Calculations on Ba2Ni2Cu [P-3m1] (spin-orbit: if heavy) with anisotropic Eliashberg theory in r²SCAN yield a Tc (anisotropic Eliashberg, r2SCAN, any SOC correction included) of 0.0 K.

With BLYP, we obtain for AgGaSn [Fmmm] (with the lattice vectors of CuGaSn) a theoretical band-gap energy of 0.00 eV.

Calculations on SiAsSe [Pnna] with r²SCAN+rVV10 shifted to the HSE06 gap yield an index of refraction for a-polarized light (589 nm) of 3.13, an index of refraction along b at a wavelength of 589 nm of 3.16 and a refractive index for 589 nm light polarised parallel to the c-axis of 2.87.

Calculations on MgCdS2 [I41/amd] with r²SCAN yield an E_above_hull of 61 meV/atom, an atomization energy per atom of 3.35 eV per atom and a crystallographic density Dx of 4.37 g/cm3.